{"compound": "antimony replacing silicon at the interface between type-B CoSi2(111) and Si(111)", "system": "1.95×10¹⁴ atoms/cm²", "method": "DFT-HSE06", "remark": "the contact is strongly strained; a lone dopant may differ; an idealized interface; the same calculation in r2SCAN failed its lab check", "relative energy E_rel on an interior Si lattice site (main interface site taken as zero) [eV]": 0.88, "dopant energy on the Si lattice site in the third Si atomic layer from the interface, relative to the primary interface site [eV]": 0.53, "energy for Si-site substitution in the second atomic layer of Si with respect to the main interfacial site [eV]": 0.00, "ΔE (substituting for Si in bulk CoSi2, relative to the main interface site) [eV]": 0.95}
{"compound": "substitutional Mn impurity (Ga or In site) at the In0.25Ga0.75N/GaN(0001) interface", "system": "2.85×10¹⁴ atoms/cm²", "method": "DFT-r2SCAN", "remark": "a nearly equal site gives another shift", "ΔE (substituting for Ga in bulk In0.25Ga0.75N, relative to the main interface site) [eV]": -0.04}